{"formula": "CaZnF4 (001) covered by AlP (100)", "xc": "r²SCAN+rVV10", "work of separation [J/m2]": 2.19, "shortest distance across the interface [angstrom]": 1.77, "interfacial dipole [eV]": 2.44}
{"formula": "Tl(0001) on YVO4(100) (zircon structure)", "xc": "r²SCAN+rVV10", "remark": "this method failed a lab check: a work of adhesion's change between two substrates", "work of separation [J/m2]": 0.47, "W_ad (capped at 2γ_metal) [J/m2]": 0.47, "angle of contact [°]": 90}